First-principles data

## CdCu2SiSTe2Se (Cm, No. 8), shear strain of +3.6% between the [100] and [010] directions
HSE06 hybrid DFT results
lowest zone-centre optic mode frequency (negative when imaginary): 45.29 cm-1